Crystal, Symmetry, Functional, r²SCAN bandgap Eg with SOC [eV], r2SCAN topological gap [eV]
WOBr4, #79, r2SCAN with spin-orbit coupling, 1.07, 0.00